Simulation summary

Task: estimate the r2SCAN result for tetragonal barium gold aluminum silicide Ba2Au2Al6Si3 (space group I4mm, #107).
Answer: interband part of Im ε(ω) at a photon energy of 0.5 eV 57, interband part of Im ε(ω) at a photon energy of 0.75 eV 49, interband part of Im ε(ω) at a photon energy of 1 eV 32, interband part of Im ε(ω) at a photon energy of 1.25 eV 27, interband part of Im ε(ω) at a photon energy of 1.5 eV 24 and interband part of Im ε(ω) at a photon energy of 2 eV 23